Calculated properties

Cl replacing N ($\mathrm{Cl_{N}}$) in sinoite (Si$_2$ON$_2$) was studied in DFT-HSE06, where its E$_{ZPL}$ (hole capture, initial charge -1) equals 4.18 eV and its full width at half maximum of the emission band at 300 K for hole capture at charge -1 equals 0.79 eV.